Simulation summary

When YPd4CuAl2 (R-3m) is calculated with r2SCAN, the spectral width of the indefinite-permittivity range is 0.00 eV and the average interband contribution to Im(ε) in the 800–2500 nm range is 33.

We ran PBEsol on Mg2TiO4 (Imma) (-2.4% biaxial strain in the (010) plane) and found that its average electron effective mass is 1.70 m_e.

When monoclinic TeI3 (Cm, No. 8) (at the lattice parameters of TeBr3) is calculated with HISS+SOC, the theoretical band gap is 1.4 eV.

We ran r2SCAN on orthorhombic Ca8Pt2Au3 (Cmmm, No. 65) and found that its G is 15.8 GPa, its Young's modulus is 42.3 GPa, its lateral contraction ratio ν is 0.34, its density ρ is 6.11 g cm⁻³, its bulk modulus B is 44.8 GPa and its universal anisotropy is 1.6.

We ran r2SCAN with HSE06 band edges on interstitial Nb (Nb_i) in scheelite-type dysprosium orthoniobate and found that its number of unpaired electrons in the +5 charge state is 0.00, its number of unpaired electrons in the +3 charge state is 0.00, its number of unpaired electrons in the +2 charge state is 1, its number of unpaired electrons in the +1 charge state is 0.00 and its number of unpaired electrons in the 0 charge state is 1.

We ran HSE06 on triclinic Bi3In4S10 (P-1, No. 2) and found that its theoretical smallest direct gap is 1.94 eV, its theoretical band gap including spin-orbit coupling is 1.29 eV and its theoretical Eg^dir (with SOC) is 1.59 eV.

We ran r2SCAN on Nb3Ni2Pt3 (Immm) and found that its ρλ along the worst axis is 16.0 ×10⁻¹⁶ Ω m².

When p-type carriers in orthorhombic SrGaAs (Pnma, No. 62) is calculated with HSE06 + SOC, the thermoelectric power at 600 K and a carrier density of 1e+18 cm⁻³ is 23 μV/K, the thermoelectric power at 600 K and a carrier density of 1e+19 cm⁻³ is 30 μV/K, the thermoelectric power at 600 K and a carrier density of 1e+20 cm⁻³ is 71 μV/K and the thermoelectric power at 600 K and a carrier density of 1e+21 cm⁻³ is 24 μV/K.

We ran r2SCAN on orthorhombic Rh2ZnB (Cmcm, No. 63) and found that its elastic stiffness constant C11 is 328 GPa, its elastic stiffness constant C12 is 185 GPa, its elastic stiffness constant C13 is 145 GPa, its elastic stiffness constant C22 is 287 GPa, its elastic stiffness constant C23 is 161 GPa and its elastic stiffness constant C33 is 441 GPa.

We ran HSE06+D3 on a two-dimensional crystal of monoclinic Ag2CdP2S6 (C2/c, No. 15) (2 layers thick) and found that its cleaving energy is 0.3 J m-2.

When RbNaHg4 (P6/mmm) is calculated with r2SCAN, the ratio of absorption cross-section to particle volume for a small sphere suspended in water at wavelengths of 400 to 700 nm is 19 μm²/μm³ and the ratio of absorption cross-section to particle volume for a small sphere suspended in water at wavelengths of 700 to 1350 nm is 10 μm²/μm³.

We ran r2SCAN+rVV10 on tetragonal Ag2CuSbTe4 (I-42m, No. 121) and found that its unscreened free-carrier plasma energy ħω_p is 2.08 eV, its minimum Drude plasma frequency over polarization directions is 1.70 eV, its first (lowest) plasmon energy is 13.95 eV, its solar absorptance of an opaque sample is 66 %, its T_lum (film thickness 10 nm) is 45 % and its spectral width of the indefinite-permittivity range is 0.00 eV.

We ran RS-DDH on half-Heusler ZrRhBi (+1% (001) biaxial strain) and found that its theoretical minimum direct energy gap is 1.312 eV.

We ran r2SCAN+SOC on a (11-20)-oriented surface of rhombohedral LaIrAs2 (R-3m, No. 166) (6.1 Å thick film) and found that its theoretical band gap is 0.0 eV.

We ran r2SCAN on LaIr2B2C (I4/mmm) and found that its N(EF) with SOC is 0.38 per eV per atom and its E_coh with spin-orbit coupling is 6.74 eV/atom.

We ran r2SCAN on tetragonal Sc9MgIn2 (P4/mmm, No. 123) and found that its logarithmic volume derivative of the magnetic moment is 0.33 and its bulk modulus B is 60.6 GPa.

We ran WC on a (11-20)-oriented surface of trigonal Ca3Zn2Ga (P-3m1, No. 164) (7.7 Å thick film) (remark: doubtful: it includes the strain energy of another functional's geometry) and found that its surface energy is 1.0 J m-2.

We ran r2SCAN on orthorhombic SrFe2AsN (Cmcm, No. 63) and found that its volume is 16 Å3/atom.

We ran HSE06 on rhombohedral SnZnSi2O6 (R3, No. 146) (at the lattice parameters of SnZnGe2O6) and found that its theoretical band gap is 4.1 eV.

When monoclinic AgSnAsSe3 (P2_1/m, No. 11) is calculated with r2SCAN+rVV10, the average electron effective mass is 0.32 m_e.

We ran r2SCAN + SOC on electron transport in monoclinic BaIn2P2 (P2_1/m, No. 11) (remark: The undoped crystal's own electrons and holes change the coefficient by 10 μV/K or more up to 10¹⁸ per cm³ at 900 K, and the second set's often at heavier doping and lower temperature too. Those values hang on the gap, and on giving electrons and holes the same relaxation time. r2SCAN usually makes a gap too narrow. HSE06 gives these bands a gap of 0.96 eV) and found that its peak τ-scaled power factor σS²/τ at room temperature is 4.5 ×10¹⁰ W/(m K² s), its peak τ-scaled power factor σS²/τ at 600 K is 11 ×10¹⁰ W/(m K² s) and its peak τ-scaled power factor σS²/τ at 900 K is 17 ×10¹⁰ W/(m K² s).

When tetragonal NiPd4 (I4/mmm, No. 139) is calculated with HSE06, the theoretical band gap is 0.0 eV.

We ran r2SCAN+rVV10 on rhombohedral K4Pu3SbS8 (R-3m, No. 166) and found that its E_hull is 6 meV/atom, its cohesive energy is 4.33 eV/atom, its density ρ is 4.96 g cm⁻³ and its formation energy with SOC is -1.675 eV/atom.

We ran MACE-MPA-0 (machine-learned potential) on Rh3Zn2 (R-3m) and found that its formation energy is -0.1 eV/atom.

When a (001)-oriented surface of cubic NaO3Cl (9.9 Å thick film) is calculated with HSE06, the surface IP is 7.7 eV.

We ran r2SCAN+rVV10 on monoclinic K2SiSe3 (C2/m, No. 12) and found that its me*[010] is 0.57 m_e, its effective electron mass at 22° to the [101] direction is 0.63 m_e and its me* along [10−1] is 2.4 m_e.

We ran r2SCAN on monoclinic K2BeO2 (P2_1/c, No. 14) (at 300 kelvin) and found that its κL,a is 1.2 W/(m·K), its b-direction phonon thermal conductivity kph is 0.89 W/(m·K) and its κ_lat (c axis) is 1.1 W/(m·K).

When rhombohedral Ba2Mg12Al5 (R-3m, No. 166) is calculated with r2SCAN, the ε″ (interband, 0.5 eV) is 98, the ε″ (interband, 0.75 eV) is 89, the ε″ (interband, 1 eV) is 75, the ε″ (interband, 1.25 eV) is 52, the ε″ (interband, 1.5 eV) is 40 and the ε″ (interband, 2 eV) is 25.

We ran r2SCAN on tetragonal CuAu4 (I4/mmm, No. 139) and found that its N(EF) with SOC is 0.28 per eV per atom.

When β-titanium(III) chloride is calculated with r2SCAN+U+rVV10, the in-plane (ab) hole effective mass is 26 m_e and the c-axis hole effective mass is 0.90 m_e.

We ran LDA on orthorhombic TlTiO(PO4) (thallium titanyl phosphate) (Pna2_1, No. 33) and found that its static εr is 24.

When a tetragonal Fe2B(101)/hexagonal FeSn(20-21) stack is calculated with r2SCAN+rVV10, the work of separation W_sep is 3.04 J m-2, the minimum distance across the interface d_min is 2.15 angstrom and the work function of Fe2B minus that of FeSn is -0.06 eV.